Simulation summary

We ran BEEF-vdW on Pd2Ga (Pnma, orthorhombic) and found that its volume of the unit cell is 185.3 Å³ and its number of formula units Z is 4. When Co2Ni3Be (P4/mmm) is calculated with DFT (r2SCAN), the volume of the unit cell is 60.00 Å³ and the number of formula units Z is 1. When marcasite-type FeSe2 (Pnnm) is calculated with RPBE, the volume of the unit cell is 102.4 Å³, the number of atoms in the cell is 6 and the volume per atom is 17.07 Å³. When RhCd2 (P4/mmm, tetragonal) is calculated with hybrid DFT (HSE06), the volume of the unit cell (3 atoms) is 62.62 Å³.